Task: estimate the MACE-MPA-0 (machine-learned potential) result for Sr2GaSi (#5).
Answer: unit cell volume (Z = 2) 235.4 Å³

Q: What does r2SCAN give for PdB3 (#2)?
A: The unit cell volume (Z = 18) is 672.5 Å³.

Q: What does r2SCAN give for Ba2Fe6Cu3As7 (#44)?
A: The unit cell volume (36 atoms) is 693.4 Å³.

Q: What does PBEsol give for YZr4O10 (I4/m)?
A: The unit cell volume (30 atoms) is 336.2 Å³ and the volume per atom is 11.21 Å³.

Q: What does r2SCAN give for K2PdS2 (#71)?
A: The volume of the conventional unit cell is 241.8 Å³ and the number of atoms in the cell is 10.

Task: estimate the r2SCAN result for NaAgSiF6 (#14).
Answer: unit cell volume 448.6 Å³, number of atoms in the cell 36 and volume per atom 12.46 Å³

Q: What does MACE-MPA-0 (machine-learned potential) give for CrWN2 (#194)?
A: The conventional cell volume is 74.84 Å³ and the number of atoms in the cell is 8.

Q: What does r²SCAN+rVV10 give for C14H32B2MnO18 (#2)?
A: The unit cell volume is 576.2 Å³ and the number of atoms in the cell is 67.

Q: What does r2SCAN give for PdTl2 (#139)?
A: The unit-cell volume (Z = 2) is 138.7 Å³.

Task: estimate the r2SCAN result for BiGaWO6 (#149).
Answer: volume of the unit cell (Z = 1) 114.1 Å³

Q: What does PET-MAD-S 1.6 (machine-learned potential) give for Zn2SeTe (P3m1)?
A: The unit cell volume is 102.5 Å³ and the number of atoms in the cell is 4.

Q: What does HISS give for Ti3InO (#221) (remark: doubtful)?
A: The unit cell volume is 77.64 Å³ and the number of formula units Z is 1.

Task: estimate the r²SCAN+rVV10 result for DySbTe2Se (#160).
Answer: unit cell volume (hexagonal axes) 470.6 Å³, number of atoms in the cell 15 and volume per atom 31.37 Å³

Task: estimate the LDA result for Cu3VS4 (#215).
Answer: conventional cell volume (Z = 1) 134.4 Å³

Q: What does PET-OMAD-S (machine-learned potential) give for D019 AlZr3?
A: The unit cell volume is 163.5 Å³, the number of formula units Z is 2 and the volume per atom is 20.44 Å³.

Q: What does PBEsol give for CuAuClI (#25)?
A: The unit-cell volume is 101.4 Å³ and the number of formula units Z is 1.

Q: What does PBE give for Zr3Si3N8 (#6)?
A: The volume of the conventional unit cell (14 atoms) is 190.9 Å³.

Q: What does PET-OMAD-S (machine-learned potential) give for MgZnO2 (#12)?
A: The conventional cell volume (16 atoms) is 152.7 Å³.

Task: estimate the r2SCAN result for Cr2GeO6 (#136).
Answer: unit cell volume 169.0 Å³ and number of formula units Z 2

Q: What does r2SCAN give for RuPt3 (P4/mmm)?
A: The volume of the unit cell is 59.33 Å³ and the number of formula units Z is 1.

Q: What does PET-OMat-S (machine-learned potential) give for VNi2Ga (P4/mmm)?
A: The unit cell volume is 48.41 Å³, the number of formula units Z is 1 and the volume per atom is 12.10 Å³.

Q: What does HSE06 give for MnGa (#221)?
A: The unit cell volume (2 atoms) is 32.69 Å³.

Task: estimate the r²SCAN+U+rVV10 result for TiWCl6 (P-31m).
Answer: volume of the conventional unit cell (8 atoms) 199.0 Å³

Q: What does LDA give for CdSnBi2 (#122)?
A: The volume of the unit cell (Z = 4) is 576.0 Å³ and the volume per atom is 36.00 Å³.

Q: What does HISS give for PdAuNiSn2 (#156)?
A: The volume of the conventional unit cell is 89.98 Å³, the number of formula units Z is 1 and the volume per atom is 18.00 Å³.

Task: estimate the PBE result for AsTe (#216).
Answer: volume of the unit cell 292.1 Å³ and number of formula units Z 4

Task: estimate the PBEsol result for MoCoGaC (#186).
Answer: unit cell volume (Z = 2) 93.03 Å³

Q: What does HSE06 give for AgGa2AsSe2 (I-4m2)?
A: The conventional cell volume is 292.7 Å³, the number of atoms in the cell is 12 and the volume per atom is 24.39 Å³.

Q: What does rSCAN give for MoPdGe (P4/nmm)?
A: The unit-cell volume is 95.03 Å³ and the number of formula units Z is 2.

Q: What does PBE give for W?
A: The unit cell volume (2 atoms) is 32.28 Å³.

Task: estimate the PBE result for RuFe (#65).
Answer: cell volume V 52.99 Å³, number of atoms in the cell 4 and volume per atom 13.25 Å³

Task: estimate the optB88-vdW result for WB4 (P63/mmc).
Answer: cell volume 83.70 Å³, number of atoms in the cell 10 and volume per atom 8.370 Å³